First-principles data

Formula & Space group & Case & Functional & Wavenumber of the lowest-lying optical phonon at the Brillouin zone centre (negative if imaginary) [cm-1] \\
\hline
YbWF6 & Fm-3m & - & PBEsol & 42.07 \\
PtAg3 & #221 & +1% uniaxial strain along [111] & HSE06 & 108.7 \\
RuAl2 & #70 & at 3 GPa & HSE06 & 138.9 \\
Mo2STe3 & P-3m1 & -2% biaxial strain in the (0001) plane & rVV10 & 14.82 \\
Ba2Mg2SiGe & #26 & - & MACE-MPA-0 (machine-learned potential) & 56.28 \\
LaCuSi3 & I4mm & - & PET-MAD-S 1.6 (machine-learned potential) & 104.8 \\
CdBe3S3Se & #38 & - & PET-MAD-S 1.6 (machine-learned potential) & 62.64 \\
La2NiGa & #123 & - & MACE-MPA-0 (machine-learned potential) & 46.36 \\
ordered Mo0.5W1.5Ta & #164 & - & EAM (force field) & 114.6 \\
CsPbCO3F & P-6m2 & +0.5% biaxial strain in the (0001) plane & PBEsol & 31.18 \\
GeSi3 & P-6m2 & on the lattice of SnSi3 & PBEsol & 71.33 \\
In7As2Sb5 & #160 & +1.5% uniaxial strain along [11-20], other dimensions held & PET-MAD-S 1.6 (machine-learned potential) & 20.94 \\